First-principles data

r²SCAN+rVV10 gives BaPtAuBi2 in P21/m, no. 11 a volume of the conventional unit cell (Z = 2) of 270.2 Å³.

MACE-MPA-0 (machine-learned potential) predicts that Cs2TlFeF6 in Fm-3m has a volume of the conventional unit cell (Z = 4) of 829.1 Å³ and a volume per atom of 20.73 Å³.

r²SCAN+rVV10 gives Ba7Bi3O2 in I4/mmm, no. 139 a volume of the conventional unit cell of 835.0 Å³ and a number of formula units Z of 2.

HSEsol+SOC predicts that In2Te in P-3m1, no. 164 has a volume of the conventional unit cell (Z = 1) of 89.34 Å³.

SevenNet-l3i5 (machine-learned potential) gives NaAlCr2O8 in C2/m, no. 12 a volume of the conventional unit cell (Z = 2) of 327.3 Å³.

PBEsol gives Ga3P2As in P-3m1 a volume of the conventional unit cell of 103.2 Å³ and a number of atoms in the cell of 6.

PET-OMAD-S (machine-learned potential) predicts that t-LaVO4 has a volume of the conventional unit cell (24 atoms) of 371.1 Å³.

r2SCAN gives YAgGa in P-6m2, no. 187 a volume of the conventional unit cell of 126.4 Å³ and a number of atoms in the cell of 6.

PBE predicts that La3Sn in I4/mmm, no. 139 has a volume of the conventional unit cell of 257.5 Å³ and a number of formula units Z of 2.

PBEsol gives MgLa2TiO6 in R-3, no. 148 a volume of the conventional unit cell (hexagonal axes, 30 atoms) of 358.6 Å³.

MACE-MPA-0 (machine-learned potential) gives K3TaNb2O9 in Amm2, no. 38 a volume of the conventional unit cell of 405.6 Å³ and a number of formula units Z of 2.

r2SCAN predicts that TaO2H in P4/mmm has a volume of the conventional unit cell (4 atoms) of 56.24 Å³ and a volume per atom of 14.06 Å³.